DFT results

Within r2SCAN, TiV6W5 (Immm) is found to have an atomic volume of 15 Å³/atom. Within HSE06, Ba2YInAg2S2Se4 (C2/m) is found to have an atomic volume of 26 Å³/atom. Within r2SCAN+SOC, CaTi2N3 (Immm) is found to have a heat of formation of -1.7 eV per atom. Am6ZrO12 (R-3) was studied in r2SCAN (remark: metallic, and in good metals electrons carry most of the heat), where its Pugh's ratio B/G equals 2.41, its longitudinal acoustic velocity equals 4.86 km s⁻¹, its transverse acoustic velocity equals 2.51 km s⁻¹, its average sound velocity equals 2.81 km s⁻¹, its Debye temp. equals 342 K and its κL,min equals 0.92 W/m-K.